First-principles data

* CaSn3Cl8 [R-3m]: r²SCAN+rVV10 shifted to the HSE06 gap static refractive index n(0) 2.04, high-frequency dielectric constant 4.15, RI at 589 nm 2.12, double refraction at long wavelengths 0.116, birefringence at 589 nm 0.122, Abbe no. 18
* Mg2SiSe4 [Pnma], self-localized hole: r²SCAN (remark: no self-trapped carrier was found) polaron stabilization energy 0.00 eV